DFT results

CoAgZn6 (space group P-6m2) was studied in r2SCAN+SOC, where its orbital moments (spins along c, Co) equals 0.114 μB and its orbital moments (spins along a, Co) equals 0.090 μB.